Computed values

C$_6$H$_4$CuN$_5$ (P-1), (011) face, a half-occupied layer of H termination above H by r²SCAN+rVV10 → cleavage energy 15.5 meV/Å^2, isotropic surface stress f (tensile positive) 0.1 N/m